DFT results

DFT (r2SCAN) gives Zn2SnS4 (space group I-42m) a volume of the unit cell of 315.6 Å³ and a number of formula units Z of 2.

RPBE predicts that RuTiBa2O6 (space group Fm-3m, cubic) has a volume of the unit cell (Z = 4) of 536.7 Å³.

DFT (PBE) predicts that HfSi5N8 (space group Pm, monoclinic) has a volume of the unit cell (Z = 1) of 162.8 Å³.

r2SCAN+rVV10 predicts that thallium hexachlorohafnate (space group P2_1/c, monoclinic) has a volume of the unit cell of 487.1 Å³ and a number of formula units Z of 2.